First-principles data

r2SCAN predicts that Mo2Ti2In2N3 (R-3m) has a magnetic moment per formula unit of 0.00 μB. r2SCAN predicts that Sn4Ba3Ge2 (P3m1) has a magnetic moment per formula unit of 0.00 μB. r2SCAN+rVV10 gives Sb2SiS6 (C2/c) a total spin moment of 0.00 μB per formula unit. r2SCAN gives Co6Mn2TiAs6 (R-3) (remark: another spin order may be lower) a magnetic moment of 10.17 μB/formula unit. r2SCAN+rVV10 gives Na2SiTeO6 (R3) a net magnetic moment of 0.00 μB/formula unit. PBE gives PdIr2OsCe2 (C2/m) a total spin moment of 0.00 μB per formula unit. r2SCAN+U gives V2TiO4 (P-1) a magnetic moment of 0.00 μB/formula unit. r2SCAN+rVV10 predicts that Hg4As6O11 (C2/c) has a magnetic moment of 0.00 μB per formula unit.